Formula	Space group	Functional	Birefringence	Refractive index
Zn$_{2}$SrBaO$_{4}$	Amm2, orthorhombic	r2SCAN, of the electrons alone, at long wavelengths	0.078	2.002
Lu2Ge2O7	Fdd2	r2SCANh, of the electrons alone, at long wavelengths	0.031	1.809
In$_{2}$SeS$_{2}$	I4$_{1}$md, tetragonal	r2SCAN, of the electrons alone, at long wavelengths	0.056	2.189
TaK$_{3}$SeS$_{3}$	R3c, rhombohedral	r2SCAN, of the electrons alone, at long wavelengths	0.031	1.917
Sr$_{2}$GeO$_{4}$	P2$_{1}$/c, monoclinic	HSE06, of the electrons alone, at long wavelengths	0.030	1.759
Mo3Sb2O12	P21/c	HSE06, of the electrons alone, at long wavelengths	0.196	1.984
PbCs$_{2}$O$_{2}$	P$\bar{1}$, triclinic	r2SCANh, of the electrons alone, at long wavelengths	0.076	1.870
Al$_{4}$Na$_{11}$KF$_{24}$	R3, rhombohedral	r2SCAN, of the electrons alone, at long wavelengths	0.000	1.354
Ta$_{2}$Sr$_{2}$O$_{7}$	Cmcm, orthorhombic	r2SCANh, of the electrons alone, at long wavelengths	0.071	1.986
ZnMg$_{3}$Si$_{3}$As$_{6}$Te	R3, rhombohedral	r2SCANh, of the electrons alone, at long wavelengths	0.011	2.913
BaC2O5	Pna21	HSE06, of the electrons alone, at long wavelengths	0.156	1.544
Ta$_{2}$Ca$_{4}$O$_{9}$	P$\bar{3}$c1, trigonal	HSE06, of the electrons alone, at long wavelengths	0.029	1.855
GaBe$_{3}$CuO$_{5}$	R3m, rhombohedral	r2SCAN, of the electrons alone, at long wavelengths	0.254	2.078
CaFe2O4-type Dy$_{2}$BaO$_{4}$	-	r2SCAN0, of the electrons alone, at long wavelengths	0.028	1.925
Rb2Ti6O13	C2/m	r2SCANh, of the electrons alone, at long wavelengths	0.204	2.130